Calculated properties

tetragonal Pd2Co3Pt2Ni (I-4m2, #119); PBEsol+DMFT; electronic heat capacity coefficient γ: 195.76 mJ/(mol K²)
monoclinic Hf2Ta3Si4 (P2_1/c, #14); r2SCAN meta-GGA; energy above hull: 0.0 meV/atom; cohesive energy: 6.94 eV/atom; states at Fermi level: 0.29 per eV per atom; unenhanced Sommerfeld coefficient: 6.30 mJ/(mol K²); density: 11.5 g/cm³; formation energy with spin-orbit coupling: -0.808 eV/atom